When In3Se4 in P1 (temperature: 300) is calculated with Boltzmann equation in r²SCAN+rVV10, the mean width of the phonons, as a share of their frequency, at 300 K by the Boltzmann equation in r2SCAN is 8.42 %.